DFT results

BaNbF7 (space group P21/m), at 300 K | r2SCAN meta-GGA | lattice thermal conductivity κL 0.81 W/mK | lattice contribution to thermal conductivity in the isotopically pure limit 0.81 W/mK | polycrystalline lattice thermal conductivity (100 nm grain size) 0.78 W/mK | lattice heat diffusivity 0.34 mm²/s | ρc_v 2.38 MJ/(m³ K) | heat-capacity-weighted anharmonic phonon linewidth as a percentage of frequency 7.8
rubidium bismuth sulfide (RbBiS2) (space group R-3m), at T = 300 K | r2SCAN+rVV10 | κ_lat (a axis) 1.8 W/mK | phonon thermal conductivity along b 1.8 W/mK | κL,c 1.4 W/mK
indium selenide (InSe3) (space group P1), at T = 300 K | r2SCAN+rVV10 | lattice thermal conductivity κL 1.4 W/mK | lattice contribution to thermal conductivity in the isotopically pure limit 1.4 W/mK | polycrystalline lattice thermal conductivity (100 nm grain size) 1.1 W/mK | lattice heat diffusivity 1.0 mm²/s | ρc_v 1.38 MJ/(m³ K) | heat-capacity-weighted anharmonic phonon linewidth as a percentage of frequency 1.9
alpha-TeO2 (space group P4_12_12), at T = 300 K | r2SCAN meta-GGA | lattice thermal conductivity κL 3.3 W/mK | lattice contribution to thermal conductivity in the isotopically pure limit 3.3 W/mK | polycrystalline lattice thermal conductivity (100 nm grain size) 2.6 W/mK | lattice heat diffusivity 1.5 mm²/s | ρc_v 2.20 MJ/(m³ K) | heat-capacity-weighted anharmonic phonon linewidth as a percentage of frequency 3.1 [lab value: thermal conductivity 3 W/(m K) (paratellurite, single crystal)]